Computed values

1. TlIn3F10 (Pmma): r2SCAN meta-GGA (remark: has imaginary modes) most negative phonon frequency -22 cm^-1, highest lattice vibrational frequency 591 cm^-1, highest zone-center longitudinal optical phonon frequency 587 cm^-1